crystal & functional & remark & elastic stiffness coefficient c$_{11}$ [GPa] & elastic stiffness coefficient c$_{12}$ [GPa] & elastic stiffness coefficient c$_{13}$ [GPa] & elastic stiffness coefficient c$_{33}$ [GPa] & elastic stiffness coefficient c$_{44}$ [GPa] & elastic stiffness coefficient c$_{66}$ [GPa] \\
\hline
cubic silicon hexaboride & vdW-DF3-opt2 & from a calculation that gave no moduli & 408 & 24.5 & 24.5 & 408 & -8.4 & -8.4 \\